Calculated properties

r2SCAN gives sulvanite-type Cu3NbSe4 a mean on-site interatomic force constant (IFC) for Cu of 76 N/m, a mean on-site interatomic force constant (IFC) for Nb of 351 N/m and a mean on-site interatomic force constant (IFC) for Se of 146 N/m. r2SCAN predicts that Sr4Zr4O11 (Pm) has a mean on-site interatomic force constant (IFC) for Sr of 97 N/m, a mean on-site interatomic force constant (IFC) for Zr of 321 N/m and a mean on-site interatomic force constant (IFC) for O of 156 N/m. r2SCAN gives Dy5Ni2Sb (I4/mcm) a mean on-site interatomic force constant (IFC) for Dy of 77 N/m, a mean on-site interatomic force constant (IFC) for Ni of 56 N/m and a mean on-site interatomic force constant (IFC) for Sb of 90 N/m. r²SCAN+rVV10 gives Na4HgP2 (R-3m) a mean on-site interatomic force constant (IFC) for Na of 34 N/m, a mean on-site interatomic force constant (IFC) for Hg of 120 N/m and a mean on-site interatomic force constant (IFC) for P of 102 N/m. r2SCAN gives MgTiSiO5 (Cc) a mean on-site interatomic force constant (IFC) for Mg of 145 N/m, a mean on-site interatomic force constant (IFC) for Ti of 360 N/m, a mean on-site interatomic force constant (IFC) for Si of 724 N/m and a mean on-site interatomic force constant (IFC) for O of 287 N/m. r2SCAN predicts that AgCuF4 (P21/c) has a mean on-site interatomic force constant (IFC) for Ag of 187 N/m, a mean on-site interatomic force constant (IFC) for Cu of 252 N/m and a mean on-site interatomic force constant (IFC) for F of 100 N/m. r2SCAN gives güggenite (Cu2MgO3) a mean on-site interatomic force constant (IFC) for Cu of 217 N/m, a mean on-site interatomic force constant (IFC) for Mg of 162 N/m and a mean on-site interatomic force constant (IFC) for O of 181 N/m. r2SCAN gives Co5Ge (Cmmm) a mean on-site interatomic force constant (IFC) for Co of 146 N/m and a mean on-site interatomic force constant (IFC) for Ge of 139 N/m. r²SCAN+U+rVV10 predicts that C10H16CoO10 (P-1) has a mean on-site interatomic force constant (IFC) for Co of 206 N/m, a mean on-site interatomic force constant (IFC) for H of 243 N/m, a mean on-site interatomic force constant (IFC) for C of 810 N/m and a mean on-site interatomic force constant (IFC) for O of 494 N/m. r2SCAN predicts that CaCr2Se4 (P2/m) has a mean on-site interatomic force constant (IFC) for Ca of 72 N/m, a mean on-site interatomic force constant (IFC) for Cr of 158 N/m and a mean on-site interatomic force constant (IFC) for Se of 115 N/m. r2SCAN predicts that marcasite-type RuAs2 (Pnnm) has a mean on-site interatomic force constant (IFC) for Ru of 280 N/m and a mean on-site interatomic force constant (IFC) for As of 209 N/m. r2SCAN predicts that Na3PtH4 (Cmcm) has a mean on-site interatomic force constant (IFC) for Na of 33 N/m, a mean on-site interatomic force constant (IFC) for Pt of 329 N/m and a mean on-site interatomic force constant (IFC) for H of 87 N/m.